Formula  Symmetry  Theory  Effective mass of holes at 3° to the c-axis [mₑ]  mh* (21° from b*) [mₑ]
LiCoF6  P-1  r²SCAN+U  4.7  10